Computed values

formula & space group & functional & bulk elastic modulus [GPa] \\
\hline
TiVInC & P-3m1 & r2SCAN meta-GGA & 144 \\
La2Ir4ZnAs3 & P-4m2 & r2SCAN meta-GGA & 163 \\
Al4Ir2RhCa & R-3m & r2SCAN meta-GGA & 105 \\
Ca7Mg2Sb2Te6 & P-3m1 & r2SCAN+rVV10 & 42 \\
Cu2SrO2 & I4_1/amd & r2SCAN meta-GGA & 89 \\
Ru5Ta3 & Cmmm & r2SCAN meta-GGA & 281 \\
Hg2ReO5 & P-1 & r2SCAN+rVV10 & 34 \\
MnLaSbO & P4/nmm & r2SCAN meta-GGA & 65 \\
CdAg2GeTe4 & I-42m & r2SCAN+rVV10 & 46 \\
AlHf2Ge & Amm2 & DFT (PBEsol) & 134 \\
In2Pd4MgY & R-3m & r2SCAN meta-GGA & 115 \\
Ni2Cu2RhTa & Imm2 & DFT (PBEsol) & 240 \\